## cubic CaSe (100) on trigonal Te (10-10)
r²SCAN+rVV10 results
work of separation per unit area: 0.32 J/m²
shortest distance across the interface: 3.34 Å
dipole-induced potential shift at the interface: -0.35 eV

## cubic LaPd<sub>3</sub> (100) on fcc Cu (111), fit 3
r²SCAN+rVV10 results
work of separation per unit area: 3.15 J/m²
shortest distance across the interface: 2.47 Å
Φ(LaPd<sub>3</sub>) − Φ(Cu): -0.113 eV

## Fm-3m KBr(100) on P63/mmc BN(0001)
r²SCAN+rVV10 results
work of separation per unit area: 0.250 J/m²
shortest distance across the interface: 3.41 Å
dipole-induced potential shift at the interface: 0.197 eV

## cubic PbTe (100) on monoclinic ZrO<sub>2</sub> (11-1)
r²SCAN+rVV10 results
work of separation per unit area: 0.505 J/m²
shortest distance across the interface: 2.29 Å
dipole-induced potential shift at the interface: -0.0476 eV

## rock-salt LiF (100) on cubic InP (110)
r²SCAN+rVV10 results
work of separation per unit area: 0.224 J/m²
shortest distance across the interface: 2.32 Å
dipole-induced potential shift at the interface: -1.32 eV

## cubic C (100) on orthorhombic ZnSiN<sub>2</sub> (010)
r²SCAN+rVV10 results
work of separation per unit area: 4.39 J/m²
shortest distance across the interface: 1.52 Å
dipole-induced potential shift at the interface: 1.64 eV

## P21212 Pd7Se4(110) on I4/m Ba2CaWO6(101)
r²SCAN+rVV10 results
remark: this method failed a lab check: work of separation
work of separation per unit area: 0.92 J/m²

## cubic LaCd (100) on tetragonal FeGa<sub>3</sub> (001)
r²SCAN+rVV10 results
remark: this method failed a lab check: work of separation
work of separation per unit area: 2.94 J/m²

## monoclinic ZrO<sub>2</sub> (11-1) on monoclinic MgWO<sub>4</sub> (11-1)
r²SCAN+rVV10 results
work of separation per unit area: 1.57 J/m²
shortest distance across the interface: 1.97 Å
dipole-induced potential shift at the interface: 0.01 eV

## rock-salt InTe (111) on rhombohedral TlErS<sub>2</sub> (0001)
r²SCAN+rVV10 results
remark: this method failed a lab check: work of separation
work of separation per unit area: 0.326 J/m²

## orthorhombic Hf<sub>3</sub>AlN (001) on rhombohedral RbSmSe<sub>2</sub> (0001)
r²SCAN+rVV10 results
remark: this method failed a lab check: work of separation
work of separation per unit area: 0.236 J/m²

## PuBr3-type DyCl<sub>3</sub> (021) on cubic CeO<sub>2</sub> (111)
r²SCAN+rVV10 results
work of separation per unit area: 0.452 J/m²
shortest distance across the interface: 2.30 Å
dipole-induced potential shift at the interface: 1.26 eV

## hcp Os (0001) on cubic Nb<sub>3</sub>Sn (111)
r²SCAN+rVV10 results
work of separation per unit area: 4.82 J/m²
shortest distance across the interface: 2.51 Å
Φ(Os) − Φ(Nb<sub>3</sub>Sn): 1.61 eV

## cubic HfC (100) on cubic NbO (100)
r²SCAN+rVV10 results
work of separation per unit area: 2.87 J/m²
shortest distance across the interface: 2.22 Å
Φ(HfC) − Φ(NbO): 1.25 eV

## Pmn21 Cu2HgSiS4(010) on R-3m GeSb2Te4(0001)
r²SCAN+rVV10 results
work of separation per unit area: 0.27 J/m²
shortest distance across the interface: 3.51 Å
dipole-induced potential shift at the interface: 0.07 eV

## cubic AlP (110) on cubic ScNiSb (110)
r²SCAN+rVV10 results
work of separation per unit area: 1.53 J/m²
shortest distance across the interface: 2.29 Å
dipole-induced potential shift at the interface: 0.69 eV

## tetragonal BaSrTi<sub>2</sub>O<sub>6</sub> (110) [perovskite (100)] on tetragonal BaTiO<sub>3</sub> (100)
r²SCAN+rVV10 results
work of separation per unit area: 2.79 J/m²
shortest distance across the interface: 1.95 Å
dipole-induced potential shift at the interface: -3.29 eV

## Mg(0001) on VB(101) (CrB structure)
r²SCAN+rVV10 results
interface separation energy: 2.30 J/m²
adhesion work (no more than twice the surface energy of the metal): 1.33 J/m²
Young contact angle θ<sub>Y</sub>: 0 degrees
interlayer distance at the interface: 1.84 Å

## Fm-3m Th(111) on P63/mcm Sc5Si3(0001)
r²SCAN+rVV10 results
work of separation per unit area: 2.36 J/m²
shortest distance across the interface: 2.95 Å
Φ(Th) − Φ(Sc<sub>5</sub>Si<sub>3</sub>): -0.36 eV

## cubic InSb (110) on antifluorite Na<sub>2</sub>O (110)
r²SCAN+rVV10 results
work of separation per unit area: 0.79 J/m²
shortest distance across the interface: 2.10 Å
dipole-induced potential shift at the interface: 1.96 eV

## K (110)/Ni<sub>2</sub>B (101)
r²SCAN+rVV10 results
interface separation energy: 1.31 J/m²
adhesion work (no more than twice the surface energy of the metal): 0.26 J/m²
Young contact angle θ<sub>Y</sub>: 0 degrees
interlayer distance at the interface: 2.31 Å

## Fm-3m TiN(100) on Fm-3m Cs2GeF6(110)
r²SCAN+rVV10 results
remark: this method failed a lab check: work of separation
work of separation per unit area: 0.498 J/m²

## Fm-3m Al(100) on P4/mbm Ta3B2(111), fit 3
r²SCAN+rVV10 results
work of separation per unit area: 3.76 J/m²
shortest distance across the interface: 2.18 Å
Φ(Al) − Φ(Ta<sub>3</sub>B<sub>2</sub>): 0.0443 eV

## NiAl (110)/SrHfO<sub>3</sub> (001)
r²SCAN+rVV10 results
remark: this method failed a lab check: a work of adhesion's change between two substrates
interface separation energy: 1.55 J/m²
adhesion work (no more than twice the surface energy of the metal): 1.55 J/m²
Young contact angle θ<sub>Y</sub>: 103 degrees

## tetragonal BaHfN<sub>2</sub> (001) on orthorhombic SrZrO<sub>3</sub> (010)
r²SCAN+rVV10 results
work of separation per unit area: 2.78 J/m²
shortest distance across the interface: 2.24 Å
dipole-induced potential shift at the interface: -2.49 eV

## Pnma GdScO3(001) on F-43m ZnSe(110)
r²SCAN+rVV10 results
work of separation per unit area: 1.31 J/m²
shortest distance across the interface: 1.95 Å
dipole-induced potential shift at the interface: -0.778 eV

## TiN (001)/La<sub>2</sub>SiO<sub>5</sub> (−101)
r²SCAN+rVV10 results
remark: this method failed a lab check: a work of adhesion's change between two substrates
interface separation energy: 1.09 J/m²
adhesion work (no more than twice the surface energy of the metal): 1.09 J/m²
Young contact angle θ<sub>Y</sub>: 113 degrees

## trigonal Er<sub>2</sub>O<sub>2</sub>Se (01-11) on tetragonal CsN<sub>3</sub> (112)
r²SCAN+rVV10 results
work of separation per unit area: 0.503 J/m²
shortest distance across the interface: 2.46 Å
dipole-induced potential shift at the interface: 2.04 eV

## Zn(0001) on ThO2(111) (fluorite structure)
r²SCAN+rVV10 results
remark: this method failed a lab check: a work of adhesion's change between two substrates
interface separation energy: 0.72 J/m²
adhesion work (no more than twice the surface energy of the metal): 0.72 J/m²
Young contact angle θ<sub>Y</sub>: 76 degrees

## tetragonal AlInAs<sub>2</sub> (100) [zincblende (110)] on tetragonal Cu<sub>2</sub>HgSiTe<sub>4</sub> (001)
r²SCAN+rVV10 results
work of separation per unit area: 0.48 J/m²
shortest distance across the interface: 2.33 Å
dipole-induced potential shift at the interface: 0.00 eV

## Au(001) on IrO2(110) (rutile structure)
r²SCAN+rVV10 results
interface separation energy: 1.77 J/m²
adhesion work (no more than twice the surface energy of the metal): 1.77 J/m²
Young contact angle θ<sub>Y</sub>: 74 degrees
interlayer distance at the interface: 1.59 Å

## hexagonal WC (11-20) on rhombohedral Fe<sub>2</sub>O<sub>3</sub> (01-12)
r²SCAN+rVV10 results
remark: this method failed a lab check: work of separation
work of separation per unit area: 3.83 J/m²